Ba2ZnSnS5 in Cmc21 by r2SCAN+rVV10 -> zinc electric field gradient (V_zz) 6.41 ×10²¹ V/m², asymmetry parameter η of the Zn EFG tensor 0.54, abs(C_Q) for Zn 18.9 MHz, highest Zn NQR frequency 5.40 MHz, tin electric field gradient (V_zz) -11.8 ×10²¹ V/m², asymmetry parameter η of the Sn EFG tensor 0.32
CuMnTeO₆ in P4₂nm, for T = 600 K by r2SCAN+U -> phononic part of the thermal conductivity for heat flow along the crystallographic a axis 4.5 W/(m K), κ_ph ∥ b 4.5 W/(m K), κ_lat (c axis) 5.3 W/(m K)
TiGeO₄ in Cmmm, substitutional aluminum on the germanium site by r2SCAN with HSE06 band edges (remark: further charges may be stable) -> number of unpaired electrons (q = 0) 1, number of unpaired electrons (q = -1) 0.00
Y2ScInN4 in I4/mmm, at 6 GPa by DFT-LDA -> computed min. direct gap 0.714 eV
Na₂CuRhF₈ in P1̄ by r2SCAN meta-GGA -> splitting between the top valence band and the next same-spin band 0.12 eV
V₆AlGe in Pm3̄ by r2SCAN meta-GGA -> density 6.24 g/cm^3, energy relative to the most stable decomposition products 53 meV per atom, atomisation energy per atom 4.72 eV per atom, Fermi-level density of states 1.09 per eV per atom
monoclinic Gd₃BiO₃(100) deposited on cubic TiCoSb(110) by r2SCAN+rVV10 -> ideal work of separation 2.05 J/m2, shortest interatomic distance across the interface 1.94 Å, interfacial dipole -1.31 eV
Ag2Mn(BO3)2 in R-3, at 600 K by r2SCAN+U -> third-order force as a percentage of the second-order force for classical thermal displacements 20, percent of heat-carrying phonon scattering due to four-phonon processes 26, coherences' conductivity κ_C as a percentage of total lattice thermal conductivity 29
Cu₂ZrGa in P6₃/mmc by r2SCAN meta-GGA -> elastic constant C11 229 GPa, elastic constant C12 105 GPa, elastic constant C13 93.3 GPa, elastic constant C33 227 GPa, elastic constant C44 65.6 GPa
HgZn₂Se₃(010) surface in Cc, thickness t = 18.5 Å by r2SCAN meta-GGA -> surface energy 0.31 J/m2
kesterite Cu₂ZnGeS₄, sulfur vacancy defect, Δμ at the growth limit of lowest defect ΔH_f by r2SCAN with HSE06 band edges (remark: further charges may be stable) -> ΔH_f (E_F = E_VBM + E_g/2) 1.54 eV
LiBeAs in P4/nmm by derived from diffusion Monte Carlo on cohesion (with LDA's fixed nodes) and from the RPA on formation and cohesion (on r2SCAN's orbitals) -> RPA underbinding in the cohesive energy 0.11 eV per atom
LiNp₂Cl₁₁ in Ibam by r2SCAN+rVV10 -> energy above the convex hull 100 meV per atom, atomisation energy per atom 3.65 eV per atom, density 3.14 g/cm^3, spin-orbit-corrected formation energy per atom -1.821 eV per atom
La₄Ru₂Pt in Cc by r2SCAN meta-GGA -> computed band gap E_g 0.00 eV
Zr₃TiO₈ in I4̄2m, substitutional bismuth on the titanium site by the study of a defect (r2SCAN, along one configuration coordinate) -> defect emission linewidth (FWHM) at T = 300 K 0.71 eV, defect Huang-Rhys factor S 12.9
Zr₃Ru₃Ge₂B in P6̄2m by r2SCAN meta-GGA -> real part of the dielectric function at 633 nm 14, imaginary dielectric function ε_2(633 nm) 30